Computed values

Compound & Symmetry & Functional & Reflectance at 450 nm [%] & Reflectance at 550 nm [%] & Reflectance at 633 nm [%] & Reflectance at 650 nm [%] \\
\hline
orthorhombic PtZnAl$_2$ & Cmcm & r²SCAN & 55 & 52 & 58 & 59 \\
hexagonal dinickel silicide & P$\bar{6}$2m & r²SCAN & 46 & 51 & 57 & 57 \\
tetragonal La$_2$PdAu$_3$In$_4$ & P$\bar{4}$m2 & r²SCAN & 44 & 51 & 62 & 62 \\
cubic LaYPdCu & F$\bar{4}$3m & r²SCAN & 35 & 49 & 41 & 39 \\
tetragonal Y$_2$Sc$_2$Si$_2$C & I4/mmm & r²SCAN & 45 & 50 & 49 & 49 \\
HfCuIn & Cmcm & r²SCAN & 48 & 53 & 53 & 53 \\
tetragonal ScCu$_4$Zn$_8$ & I4/mmm & r²SCAN & 50 & 58 & 73 & 74 \\
Y5Pd2Te & I4/mcm & r²SCAN & 38 & 48 & 54 & 55 \\
orthorhombic La$_2$AuZn$_3$ & Fmmm & r²SCAN & 52 & 64 & 66 & 67 \\
orthorhombic Hf$_3$Rh$_5$ & Cmmm & r²SCAN & 47 & 51 & 53 & 54 \\
orthorhombic CaPdSn$_4$ & Cmmm & r²SCAN & 58 & 68 & 69 & 70 \\
monoclinic Ba$_2$Pd$_6$SbTe & C2/m & r²SCAN & 47 & 48 & 48 & 48 \\
Sr5InAl5 & P-6m2 & r²SCAN & 50 & 52 & 52 & 51 \\
C14 Laves phase TmRe$_2$ & - & r²SCAN & 56 & 61 & 66 & 66 \\
orthorhombic TiNbAl & Pnma & r²SCAN & 56 & 57 & 57 & 57 \\
monoclinic PtAg$_6$Au$_5$ & C2/m & r²SCAN & 50 & 63 & 72 & 73 \\